First-principles data

Task: estimate the PBEsol, with HSE06's band energies result for Ga2AlP3 (space group P3m1).
Answer: weighted hole mobility, the mobility times the density-of-states mass to the power 3/2 160 cm²/(V s) and hole mobility in the basal plane, where the crystal is tetragonal, trigonal or hexagonal 230 cm²/(V s)